{"compound": "K3SSc3Se2Te3", "space_group": "Cm", "method": "PBEsol", "cell volume (Z = 2) [Å³]": 662.1}
{"compound": "Cs2GeTe4", "space_group": "Pnma", "method": "r2SCAN+rVV10", "cell volume (Z = 4) [Å³]": 1108}
{"compound": "Zn4GeSi3N8", "space_group": "P-4", "method": "r2SCAN", "volume of the conventional unit cell [Å³]": 168.2, "number of formula units Z": 1}
{"compound": "chalcopyrite InLiSe2", "space_group": "I-42d", "method": "MACE-MPA-0 (machine-learned potential)", "cell volume (16 atoms) [Å³]": 430.9}
{"compound": "BiIn2Sb", "space_group": "I-42d", "method": "PET-OMAD-S (machine-learned potential)", "cell volume (16 atoms) [Å³]": 579.2}
{"compound": "Fr2H4Mg", "space_group": "I4/mmm", "method": "r2SCAN", "conventional cell volume [Å³]": 288.3, "number of atoms in the cell": 14}
{"compound": "NbO8TaTl6", "space_group": "Amm2", "method": "PBE", "cell volume V [Å³]": 683.7, "number of atoms in the cell": 32}
{"compound": "HfN3Ta2", "space_group": "P-6m2", "method": "LAK", "volume of the unit cell [Å³]": 137.0, "number of formula units Z": 2}
{"compound": "TaRu2", "space_group": "I41/amd", "method": "r2SCAN", "unit cell volume (Z = 8) [Å³]": 358.8}
{"compound": "PtSSi", "space_group": "Pca2_1", "method": "r2SCAN", "unit cell volume (12 atoms) [Å³]": 196.0, "volume per atom [Å³]": 16.33}
{"compound": "AlBP2", "space_group": "P3m1", "method": "LDA", "unit cell volume (Z = 1) [Å³]": 61.76}
{"compound": "CdHg4SSeTe3", "space_group": "Cm", "method": "PBEsol", "unit cell volume [Å³]": 623.0, "number of formula units Z": 2}
{"compound": "Cl6CrCsNa", "space_group": "P312", "method": "r2SCAN+rVV10", "volume of the unit cell [Å³]": 284.4, "number of atoms in the cell": 9}
{"compound": "AlNi4Si3", "space_group": "Pmc2_1", "method": "PBE", "unit cell volume [Å³]": 199.0, "number of formula units Z": 2}
{"compound": "AgCl", "space_group": "P6_3mc", "method": "LDA", "cell volume (Z = 2) [Å³]": 95.74, "volume per atom [Å³]": 23.94}
{"compound": "ZrNb4Al2C3", "space_group": "R-3m", "method": "r2SCAN", "cell volume (hexagonal axes, 30 atoms) [Å³]": 428.7}
{"compound": "MoOsTa2", "space_group": "Fm-3m", "method": "HSE06", "conventional cell volume [Å³]": 257.3, "number of formula units Z": 4, "volume per atom [Å³]": 16.08}
{"compound": "Sc6Pd5Al", "space_group": "Cmmm", "method": "r2SCAN", "conventional cell volume (Z = 2) [Å³]": 436.8}
{"compound": "Sr4ZnCdO6", "space_group": "C2/m", "method": "PET-MAD-S 1.6 (machine-learned potential)", "unit cell volume [Å³]": 372.6, "number of atoms in the cell": 24, "volume per atom [Å³]": 15.53}
{"compound": "AsCa2Ni", "space_group": "Amm2", "method": "r2SCAN", "cell volume [Å³]": 183.8, "number of atoms in the cell": 8, "volume per atom [Å³]": 22.98}
{"compound": "B1 CSn", "method": "PET-OMat-S (machine-learned potential)", "unit cell volume [Å³]": 109.8, "number of atoms in the cell": 8, "volume per atom [Å³]": 13.72}
{"compound": "GeSi", "space_group": "C2/m", "method": "PET-MAD-S 1.6 (machine-learned potential)", "unit-cell volume [Å³]": 513.2, "number of formula units Z": 12}
{"compound": "ordered Al0.25Ga0.75P", "space_group": "P3m1", "method": "PET-MAD-S 1.6+D3(BJ) (machine-learned potential)", "unit cell volume [Å³]": 160.3, "number of atoms in the cell": 8}
{"compound": "Heusler AlHfPd2", "space_group": "Fm-3m", "method": "LDA", "unit cell volume [Å³]": 250.1, "number of atoms in the cell": 16}